First-principles data

At the DFT-PBEsol level, rhombohedral Sn₃GeTe₄ [R3m] shows a cell volume V (hexagonal axes) of 719.5 Å³ and a number of formula units Z of 3.
At the DFT (r2SCAN) level, cubic Ti₃W [Pm-3n] shows a cell volume V (Z = 2) of 132.6 Å³.
According to DFT-PBE, hexagonal La₃ZrSb₅ [P6₃/mcm] has a cell volume V of 518.2 Å³, a number of formula units Z of 2 and a volume per atom of 28.79 Å³.
According to DFT (r2SCAN), rhombohedral Co₂IO₆ [R3] has a cell volume V (hexagonal axes) of 295.9 Å³ and a number of atoms in the cell of 27.
At the DFT-PBEsol level, tetragonal BaCaSc₈Ga₁₀ [I4/mmm] shows a cell volume V (40 atoms) of 791.8 Å³.
According to DFT-PBEsol, monoclinic NbAsP [Cm] has a cell volume V (Z = 4) of 199.8 Å³.
At the DFT-PBEsol level, orthorhombic HfW₂TiO₈ [Imm2] shows a cell volume V (24 atoms) of 271.0 Å³ and a volume per atom of 11.29 Å³.
At the MACE-MPA-0 (machine-learned potential) level, monoclinic TaNbS₅ [P2₁/m] (remark: doubtful: it relaxed to a cell whose proportions differ from the given one's by over 8%) shows a cell volume V of 433.7 Å³, a number of formula units Z of 2 and a volume per atom of 30.98 Å³.
At the DFT (r2SCAN) level, triclinic gadolinium bromide tungstate [P-1] shows a cell volume V of 512.4 Å³ and a number of atoms in the cell of 28.
At the DFT-PBEsol level, orthorhombic AgZrZnSn [Pmmm] shows a cell volume V of 74.20 Å³, a number of formula units Z of 1 and a volume per atom of 18.55 Å³.
According to DFT (r2SCAN), hexagonal Nb₄C₂PS [P-6m2] has a cell volume V (Z = 1) of 109.9 Å³ and a volume per atom of 13.74 Å³.
According to SCAN, cubic K₂SnNbO₆ [Fm-3m] has a cell volume V (40 atoms) of 533.2 Å³.
At the PET-OMat-S (machine-learned potential) level, TaNbCN [P3m1] shows a cell volume V (4 atoms) of 44.16 Å³.
According to BEEF-vdW, Fe7Sn [I4/mmm] has a cell volume V of 205.1 Å³ and a number of atoms in the cell of 16.
At the DFT (r2SCAN) level, tetragonal HfZrMnRu [P4mm] shows a cell volume V (4 atoms) of 69.92 Å³ and a volume per atom of 17.48 Å³.
At the r²SCAN+U level, orthorhombic LiLa₄NiO₈ [Cmmm] shows a cell volume V (Z = 2) of 363.2 Å³.
At the PET-OMat-S (machine-learned potential) level, rhombohedral In₅N₃As₂ [R3m] shows a cell volume V (hexagonal axes, Z = 3) of 624.1 Å³.
At the DFT-PBEsol level, NaPtInPb [F-43m] shows a cell volume V (Z = 4) of 324.0 Å³.
At the DFT-PBEsol level, tetragonal NbAg₃ [P4/nmm] shows a cell volume V of 134.4 Å³, a number of formula units Z of 2 and a volume per atom of 16.80 Å³.
At the DFT-PBEsol level, ThAl2Pt [Cmcm] shows a cell volume V of 316.5 Å³ and a number of formula units Z of 4.
According to DFT (r2SCAN), trigonal IrPd₈Au₃Sb₁₂ [P-31m] has a cell volume V of 511.0 Å³ and a number of atoms in the cell of 24.
According to hybrid DFT (HSE06), tetragonal MgCu₄P₂ [P4₂/mnm] has a cell volume V of 194.8 Å³, a number of atoms in the cell of 14 and a volume per atom of 13.92 Å³.
According to vdW-DF3-opt2, BiInS [C2/m] has a cell volume V (12 atoms) of 352.4 Å³ and a volume per atom of 29.37 Å³.
According to DFT (r2SCAN), K2Mn(BO3)2 [R-3m] has a cell volume V (hexagonal axes) of 375.2 Å³ and a number of atoms in the cell of 33.
At the r²SCAN+D3(BJ)-ATM level, orthorhombic BaMgAl₂Ga [F222] shows a cell volume V (20 atoms) of 488.0 Å³.
According to r²SCAN+D3, monoclinic Ca₂AlTaO₆ [P2₁/c] has a cell volume V (Z = 2) of 219.2 Å³ and a volume per atom of 10.96 Å³.
At the DFT (r2SCAN) level, tetragonal ordered Ti₂Ga₀.₅Al₂.₅ [P4/m] shows a cell volume V (10 atoms) of 158.5 Å³.
According to MS0, rhombohedral germanium [R-3m] has a cell volume V (hexagonal axes, 3 atoms) of 56.39 Å³.
At the DFT-PBEsol level, rhombohedral Sn₄SiGe₃ [R3m] shows a cell volume V (hexagonal axes) of 677.0 Å³ and a number of formula units Z of 3.
According to r²SCAN+rVV10, monoclinic C₅H₆OS [P2₁/c] has a cell volume V (Z = 4) of 523.1 Å³.
According to DFT (r2SCAN), orthorhombic Sr₂CuAuIn₄ [Amm2] has a cell volume V of 402.9 Å³ and a number of formula units Z of 2.
At the DFT-PBEsol level, stannite Cu₂ZnSiTe₄ [I-42m] shows a cell volume V (Z = 2) of 415.5 Å³ and a volume per atom of 25.97 Å³.